Calculated properties

According to r²SCAN+rVV10, palladium bromide (PdBr2) (C2/c) has a shear modulus G of 7.1 GPa, a Young's modulus (Y) of 18.6 GPa, a Poisson's ratio (μ) of 0.31, a crystal density of 5.50 g/cm³, a bulk modulus of 15.5 GPa and an elastic anisotropy (universal index) of 2.3. Measurements on PdBr2 (P21/c) find a density of 5.17 g/cm³ (289 K). At the hybrid DFT (HSE06) level, La3BeCrS7 (P63) shows a calculated E_gap of 2.16 eV. According to r²SCAN + SOC, C11H19NO (P-1) has a magnitude of the valence-band spin splitting of 0.00 meV, an α (VB spin splitting) of 0.00 eV Å, a conduction-band spin splitting of 0.00 meV and a conduction band spin splitting parameter αc of 0.00 eV Å. According to r²SCAN+rVV10, SrPaCl6 (R-3) has a Pa local moment of 0.93 μ_B. At the r²SCAN+U level, SrMnTeO6 (P312) shows a single-axis rms displacement u_rms (Sr, 0 K) of 0.041 Å, a single-axis rms displacement u_rms (Mn, 0 K) of 0.036 Å, a single-axis rms displacement u_rms (Te, 0 K) of 0.029 Å and a single-axis rms displacement u_rms (O, 0 K) of 0.055 Å. At the r²SCAN+rVV10 with HSE06 band edges level, Sr2In2O5(100)/ZnAl2Te4(100) shows a valence band offset (Sr2In2O5 relative to ZnAl2Te4) of -0.68 eV and a conduction band offset (Sr2In2O5 relative to ZnAl2Te4) of -0.58 eV. At the DFT (r2SCAN) level, CsCaZrF7 (Cmcm) shows a me* of 8.20 mₑ. According to DFT (r2SCAN), YRh6As4 (P-6m2) has a resistivity–mean free path product along the worst axis of 23.0 ×10⁻¹⁶ Ω m². At the r²SCAN+DMFT at 600 K with a fixed double counting level, NbMn2 (P63/mmc) (double counting: fixed, bands: r2scan, kelvin: 600) shows a magnetic-ion share of the DMFT DOS at the gap edge where that share is smaller (0 if gapless or if a wide band sets the gap) of 0.00 %. At the DFT (r2SCAN) level, a self-trapped electron in kyawthuite (BiSbO4) (C2/c) shows a level depth from the CBM (E_CBM − E) of 0.95 eV and a lattice distortion energy of 0.95 eV. According to r²SCAN+rVV10, Y6BiSe4 (Cmcm) has a nearest-neighbour Y–Se distance of 2.78 Å and a nearest-neighbour Y–Bi distance of 3.10 Å. At the r²SCAN+rVV10 level, amorphous Si95Zr5 oxynitride with 40% N (remark: a learned potential made the glass; the cells have voids) shows a ⟨Z*⟩ of N of -2.17 e, a ⟨Z*⟩ of O of -1.82 e, a ⟨Z*⟩ of Si of 3.24 e and a ⟨Z*⟩ of Zr of 4.16 e. At the PBEsol with the coupling to phonons level, MnP-type palladium monogermanide shows an electronic specific heat coefficient γ of 1.61 mJ/(mol K²). At the DFT (r2SCAN) level, Sr2Zn5In (Cmcm) shows an optical reflectivity R at 450 nm of 52 %, an optical reflectivity R at 550 nm of 66 %, an optical reflectivity R at 633 nm of 67 % and an optical reflectivity R at 650 nm of 66 %. At the DFT (r2SCAN) level, Y2FeSi2 (C2/m) shows a stiffness matrix element C44 of 74.1 GPa, a stiffness matrix element C55 of 58.5 GPa, a stiffness matrix element C66 of 80.3 GPa, a stiffness matrix element C15 of -12.0 GPa, a stiffness matrix element C25 of 0.9 GPa and a stiffness matrix element C35 of -0.2 GPa. According to HSE03, MgCu4P2 (P42/mnm) (-0.8% biaxial strain in the (001) plane) has a calculated E_gap of 0.00 eV.